[PBEsol+DMFT] BiNiO3 (space group R3m), on the lattice of BiFeO3: γ = 11.445 mJ/(mol K²)
[PBEsol+DMFT] rhombohedral TiSnTaS6 (space group R3): γ = 4.005 mJ/(mol K²)
[PBEsol+DMFT] HfNbMn2 (space group P4/mmm): γ = 12.224 mJ/(mol K²)
[PBEsol+DMFT] tetragonal PtCuAsO (space group P4/nmm): γ = 3.064 mJ/(mol K²)
[PBEsol+DMFT] monoclinic TiAl6 (space group C2/m): γ = 13.559 mJ/(mol K²)
[PBEsol+DMFT] orthorhombic RuWO5 (space group Pmma), (100) facet, 5.8 Å slab: γ = 12.103 mJ/(mol K²)
[PBEsol+DMFT] tetragonal PdInSb4 (space group P4/mmm): γ = 6.408 mJ/(mol K²)
[PBEsol+DMFT] MnCrB2 (space group I-4m2), 1 + 1 superlattice: γ = 19.852 mJ/(mol K²)
[PBEsol+DMFT] cubic HfNiBi (space group F-43m): γ = 3.969 mJ/(mol K²)
[PBEsol+DMFT] tetragonal BaRh2GaAs (space group I4mm), ε_biax = -1% in the (100) plane: γ = 3.530 mJ/(mol K²)
[PBEsol+DMFT] tetragonal Ta5Mo2 (space group I4/mmm), (001) facet, 11.4 Å slab: γ = 16.527 mJ/(mol K²)
[PBEsol+DMFT] monoclinic HfTaTi2O8 (space group C2/m): γ = 35.05 mJ/(mol K²)